Calculated properties

Q: What does r²SCAN give for tetragonal Ca$_{2}$Pt$_{3}$CuAs$_{4}$ (No. 115)?
A: The energy above hull is 119 meV/atom, the cohesive energy is 4.41 eV/atom, the states at Fermi level is 0.25 per eV per atom, the unenhanced Sommerfeld coefficient is 5.9 mJ/(mol K²), the density is 9.02 g/cm³ and the formation energy with spin-orbit coupling is -0.738 eV/atom.

Task: estimate the r²SCAN result for orthorhombic MgHf$_{5}$Co$_{6}$ (No. 71).
Answer: energy above hull 3 meV/atom, cohesive energy 5.50 eV/atom, states at Fermi level 0.32 per eV per atom, unenhanced Sommerfeld coefficient 9.0 mJ/(mol K²), density 11.35 g/cm³ and formation energy with spin-orbit coupling -0.355 eV/atom